Calculated properties

Task: estimate the r²SCAN result for TiNi4As2 (P42/mnm).
Answer: EFG V_zz (Ti) -1.34 ×10²¹ V/m², EFG asymmetry parameter η at the Ti site 0.18, Ti NQCC (absolute value) 8.02 MHz, highest nuclear quadrupole resonance frequency of titanium 1.71 MHz, EFG V_zz (Ni) -2.31 ×10²¹ V/m² and EFG asymmetry parameter η at the Ni site 0.65

Q: What does r2SCAN+rVV10 give for Yb2GeSe4 (P21/m)?
A: The EFG V_zz (Ge) is -1.91 ×10²¹ V/m², the EFG asymmetry parameter η at the Ge site is 0.26, the Ge NQCC (absolute value) is 9.03 MHz and the highest nuclear quadrupole resonance frequency of germanium is 1.50 MHz.

Q: What does r²SCAN give for Ruddlesden-Popper SrGd2Al2O7?
A: The EFG V_zz (Sr) is 4.49 ×10²¹ V/m², the EFG asymmetry parameter η at the Sr site is 0.00, the Sr NQCC (absolute value) is 33.1 MHz, the highest nuclear quadrupole resonance frequency of strontium is 5.52 MHz, the EFG V_zz (Gd) is -20.5 ×10²¹ V/m² and the EFG asymmetry parameter η at the Gd site is 0.00.

Q: What does r2SCAN+rVV10 give for Li2Sn5Cl12 (lithium tin chloride) (C2/m)?
A: The EFG V_zz (Li) is -0.031 ×10²¹ V/m², the EFG asymmetry parameter η at the Li site is 0.08, the Li NQCC (absolute value) is 0.030 MHz and the highest nuclear quadrupole resonance frequency of lithium is 0.015 MHz.

Task: estimate the r2SCAN+U result for CoCrO4 (cobalt chromium oxide) (I41md).
Answer: EFG V_zz (Co) -3.51 ×10²¹ V/m², EFG asymmetry parameter η at the Co site 0.46, Co NQCC (absolute value) 35.6 MHz, highest nuclear quadrupole resonance frequency of cobalt 7.47 MHz, EFG V_zz (Cr) -5.86 ×10²¹ V/m² and EFG asymmetry parameter η at the Cr site 0.54

Q: What does r2SCAN+rVV10 give for In2SiTe (I-42d)?
A: The EFG V_zz (Te) is -2.65 ×10²¹ V/m² and the EFG asymmetry parameter η at the Te site is 0.00.

Q: What does r²SCAN give for Pd2Ga3 intermetallic (P-3m1)?
A: The EFG V_zz (Pd) is -1.91 ×10²¹ V/m², the EFG asymmetry parameter η at the Pd site is 0.00, the Pd NQCC (absolute value) is 30.4 MHz and the highest nuclear quadrupole resonance frequency of palladium is 9.13 MHz.

Task: estimate the r²SCAN result for CaY2Ni4Ga2 intermetallic (C2/m).
Answer: EFG V_zz (Ca) -3.36 ×10²¹ V/m², EFG asymmetry parameter η at the Ca site 0.09, Ca NQCC (absolute value) 3.32 MHz, highest nuclear quadrupole resonance frequency of calcium 0.710 MHz, EFG V_zz (Y) -6.16 ×10²¹ V/m² and EFG asymmetry parameter η at the Y site 0.91

Q: What does r²SCAN give for BaIn2O4 (barium indium oxide) (Fd-3m)?
A: The EFG V_zz (Ba) is 0.00 ×10²¹ V/m², the EFG V_zz (In) is -9.68 ×10²¹ V/m², the EFG asymmetry parameter η at the In site is 0.00, the In NQCC (absolute value) is 181 MHz, the highest nuclear quadrupole resonance frequency of indium is 30.1 MHz and the EFG V_zz (O) is -6.81 ×10²¹ V/m².

Q: What does r²SCAN give for YU3P4 (Cmmm)?
A: The EFG V_zz (Y) is 1.12 ×10²¹ V/m² and the EFG asymmetry parameter η at the Y site is 0.67.

Task: estimate the r²SCAN result for CaCrH5 (calcium chromium hydride) (Pnma).
Answer: EFG V_zz (Ca) 0.86 ×10²¹ V/m², EFG asymmetry parameter η at the Ca site 0.05, Ca NQCC (absolute value) 0.850 MHz, highest nuclear quadrupole resonance frequency of calcium 0.182 MHz, EFG V_zz (Cr) -1.95 ×10²¹ V/m² and EFG asymmetry parameter η at the Cr site 0.93

Task: estimate the r²SCAN result for BaCu2P2 (barium copper phosphide) (I4/mmm).
Answer: EFG V_zz (Ba) 1.63 ×10²¹ V/m², EFG asymmetry parameter η at the Ba site 0.00, Ba NQCC (absolute value) 9.32 MHz, highest nuclear quadrupole resonance frequency of barium 4.66 MHz, EFG V_zz (Cu) 0.62 ×10²¹ V/m² and EFG asymmetry parameter η at the Cu site 0.00